compound, symmetry, case, theory, result, lab value
BaSn, Cmcm, -, "a learned potential, harmonic, on a structure that the potential relaxed and DFT didn't", "ω_upper/ω_lower of the lowest phonon gap (MLIP, 1 if none) 1.21; E_ZP (ML potential) 16.0 meV/atom; vibrational entropy at 298 K by a learned potential 97.2 J/(mol K)", -
Ru2Rh4CoCu, C222, -, PBEsol+DMFT, linear specific heat coefficient γ 38.016 mJ/(mol K²), -
tetragonal Ta8Co, I4/mmm, under biaxial strain of -1% in the (001) plane, PBEsol+DMFT, linear specific heat coefficient γ 19.197 mJ/(mol K²), -
Cs5PdAs2, P63/mmc, -, r2SCAN+rVV10, energy above the hull (EAH) 0.0 meV/atom; cohesive energy of the solid 2.27 eV/atom; electronic DOS g(E_F) 0.60 per eV per atom; unrenormalized Sommerfeld coefficient γ_0 11.28 mJ/(mol K²); density 4.69 g/cc, -
rhombohedral Y3Ni8Al, R3m, -, DFT (r2SCAN), energy above the hull (EAH) 55 meV/atom; cohesive energy of the solid 4.81 eV/atom; electronic DOS g(E_F) 0.74 per eV per atom; unrenormalized Sommerfeld coefficient γ_0 20.8 mJ/(mol K²); density 7.39 g/cc, -
monoclinic YGe3N5, P2_1/c, -, "PET-MAD, harmonic, on a structure that the potential relaxed and DFT didn't", "ω_upper/ω_lower of the lowest phonon gap (MLIP, 1 if none) 1.03; E_ZP (ML potential) 80.0 meV/atom; vibrational entropy at 298 K by a learned potential 153.0 J/(mol K)", -
hexagonal antiperovskite Ba3SbN, -, -, "r2SCAN, harmonic", "upper-to-lower edge frequency ratio of the lowest phonon band gap (r2SCAN, 1 if no gap) 1.25; vibrational zero-point energy at the r²SCAN level 22.8 meV/atom; vibrational contribution to the entropy at 298 K using the r²SCAN functional 227.0 J/(mol K)", -
CoB, Cmcm, -, DFT (r2SCAN), energy above the hull (EAH) 20 meV/atom; cohesive energy of the solid 5.73 eV/atom; electronic DOS g(E_F) 0.30 per eV per atom; unrenormalized Sommerfeld coefficient γ_0 1.40 mJ/(mol K²); density 7.58 g/cc, "CoB (Pnma): Sommerfeld coefficient = 0.66 mJ/(mol K²), density = 7.25 g/cm³ (291 K)"